First-principles data

r2SCAN gives rubidium hexafluorotantalate(V) in P6_3/mmc, no. 194 a volume of the conventional unit cell of 418.4 Å³ and a number of formula units Z of 2.

r²SCAN+rVV10 gives Ga2SbAs in Pmc21 a volume of the conventional unit cell of 202.9 Å³ and a number of formula units Z of 2.

r2SCAN gives Nb2CuGa in P4/mmm, no. 123 a volume of the conventional unit cell (4 atoms) of 62.28 Å³.

vdW-DF3-opt2 gives GaB2P2Sb in P3m1, no. 156 a volume of the conventional unit cell (6 atoms) of 100.2 Å³.

r²SCAN+rVV10 gives K3CaY3Sc6Ni6Bi8Se3 in P3m1 a volume of the conventional unit cell of 785.7 Å³, a number of atoms in the cell of 30 and a volume per atom of 26.19 Å³.

r2SCAN gives VSbO5 in Cmcm, no. 63 a volume of the conventional unit cell of 451.4 Å³ and a number of atoms in the cell of 28.

HSE06+D3 gives KPd2O3 in R-3m, no. 166 a volume of the conventional unit cell (hexagonal axes, Z = 6) of 573.5 Å³.

r²SCAN+rVV10 predicts that BeAl2Ge2As4 in I41/amd has a volume of the conventional unit cell (36 atoms) of 778.3 Å³.

PBE gives ordered Hf0.25Zr0.75O2 in Pmmm, no. 47 a volume of the conventional unit cell of 133.2 Å³, a number of atoms in the cell of 12 and a volume per atom of 11.10 Å³.

HSE06 predicts that Hf3S in I-4, no. 82 has a volume of the conventional unit cell of 604.6 Å³, a number of atoms in the cell of 32 and a volume per atom of 18.89 Å³.

MACE-MPA-0 (machine-learned potential) gives palladium diselenide in Pa-3, no. 205 a volume of the conventional unit cell (Z = 4) of 245.2 Å³.

mBEEF predicts that SrMg5 in P6/mmm, no. 191 has a volume of the conventional unit cell of 167.2 Å³ and a number of formula units Z of 1.

SCAN+rVV10 predicts that gallium orthovanadate in Cmcm, no. 63 has a volume of the conventional unit cell of 271.9 Å³ and a number of atoms in the cell of 24.

PBEsol predicts that rubidium hydrogen sulfide in P2_1/m, no. 11 has a volume of the conventional unit cell of 152.4 Å³ and a number of atoms in the cell of 6.

PBE+D3(BJ) predicts that Ga8Se7S in P3m1, no. 156 has a volume of the conventional unit cell of 384.7 Å³, a number of formula units Z of 1 and a volume per atom of 24.04 Å³.

r²SCAN+D4 predicts that Si5Se6 in R-3m, no. 166 has a volume of the conventional unit cell (hexagonal axes) of 682.8 Å³ and a number of formula units Z of 3.